Computed values

(010) Sc$_4$AsTe$_4$ surface (No. 12), film thickness 4.0 Å
functional: PBEsol
γ$_{surf}$: 0.72 J/m²

(101) Ta$_3$WRu$_2$ surface (No. 123), film thickness 12.0 Å
functional: PBEsol
γ$_{surf}$: 3.35 J/m²

Li9MgIrPd7In6 (P2), (101) surface
functional: r2SCAN+rVV10
γ$_{surf}$: 1.16 J/m²

GaAl2P3 (Imm2), (100) surface
functional: r2SCAN
γ$_{surf}$: 1.00 J/m²

(102) ZnBeSe$_2$ surface (No. 122)
functional: r2SCAN
γ$_{surf}$: 0.48 J/m²

Na4SnSe4 (P-421c), (101) surface
functional: r2SCAN+rVV10
γ$_{surf}$: 0.35 J/m²

(001) MgYGe surface (No. 139), film thickness 7.6 Å
functional: PBEsol
γ$_{surf}$: 0.99 J/m²

(001) CaAg$_5$BeAl$_5$Te$_{12}$ surface (No. 5)
functional: r2SCAN
γ$_{surf}$: 0.29 J/m²

(100) IrCo$_4$Al$_5$ surface (No. 65), film thickness 8.1 Å
functional: LDA
remark: doubtful: it includes the strain energy of another functional's geometry
γ$_{surf}$: 2.63 J/m²

(011) Gd$_3$Zn$_{11}$ surface (No. 71)
functional: r2SCAN
γ$_{surf}$: 1.23 J/m²

(110) Ti$_2$Cr$_2$C$_3$ surface (No. 12), film thickness 11.3 Å
functional: HSE12s
remark: doubtful: it includes the strain energy of another functional's geometry
γ$_{surf}$: 2.94 J/m²

(130) Rb$_3$Cu$_5$Se$_5$ surface (No. 20)
functional: r2SCAN+rVV10
remark: perhaps lowered by a distortion
γ$_{surf}$: 0.32 J/m²

(100) ordered AuIn$_{0.5}$Ga$_{0.5}$ surface (No. 11)
functional: r2SCAN
γ$_{surf}$: 0.59 J/m²

Sc3Ni6Si2 (Im-3m), (211) surface, no spin
functional: PBEsol
γ$_{surf}$: 2.26 J/m²

RuSbP (Pmn21), (110) surface, 10.6 Å film
functional: r2SCAN
remark: doubtful: it includes the strain energy of another functional's geometry
γ$_{surf}$: 1.23 J/m²

(013) Cs$_6$AuCd surface (No. 38)
functional: r2SCAN+rVV10
γ$_{surf}$: 0.13 J/m²

GaSeCl (P3m1), (0001) surface
functional: r2SCAN+rVV10
remark: may be polar
γ$_{surf}$: 0.21 J/m²

Cu3In2GaSe6 (C2), (11-2) surface
functional: r2SCAN
γ$_{surf}$: 0.44 J/m²

(112) Na$_4$SnTe$_4$ surface (No. 114)
functional: r2SCAN
γ$_{surf}$: 0.25 J/m²

Ca6MoO8 (Fm-3m), (210) surface
functional: r2SCAN
γ$_{surf}$: 1.22 J/m²

FeCo6 (I4/mmm), (107) surface
functional: r2SCAN
γ$_{surf}$: 2.52 J/m²

(103) CoPd$_2$Pt$_2$ surface (No. 139), terminated by Pd over Pt
functional: r2SCAN
γ$_{surf}$: 1.82 J/m²

sudburyite (PdSb) (P63/mmc), (0001) surface, ending in half a plane of Sb over Pd
functional: r2SCAN
γ$_{surf}$: 1.02 J/m²

(100) Pr$_2$Fe$_2$O$_3$Se$_2$ surface (No. 139), film thickness 3.9 Å
functional: SevenNet-0 (machine-learned potential)
γ$_{surf}$: 0.67 J/m²

(110) Y$_3$PdZn$_2$ surface (No. 123), film thickness 7.5 Å
functional: r2SCAN+SOC
γ$_{surf}$: 1.19 J/m²

(100) Sn$_5$Se$_5$S surface (No. 12), film thickness 12.2 Å
functional: HSE06
remark: doubtful: it includes the strain energy of another functional's geometry
γ$_{surf}$: 0.41 J/m²

Hf8C2N3 (C2/m), (201) surface
functional: r2SCAN
γ$_{surf}$: 2.37 J/m²

(010) Dy$_3$InS$_6$ surface (No. 58), terminated by a half layer of In over S
functional: r2SCAN
γ$_{surf}$: 0.85 J/m²

Rb4KH5 (R-3m), (11-20) surface, 4.1 Å film
functional: r2SCAN
γ$_{surf}$: 0.25 J/m²

(111) Ca$_3$Ga$_2$O$_6$ surface (No. 14)
functional: r2SCAN
γ$_{surf}$: 0.80 J/m²

(001) Mn$_3$Pd$_7$ surface (No. 65)
functional: r2SCAN+rVV10
γ$_{surf}$: 2.06 J/m²

YAg8 (I4/mmm), (100) surface, 8.8 Å film
functional: PET-OMat-S (machine-learned potential)
γ$_{surf}$: 0.82 J/m²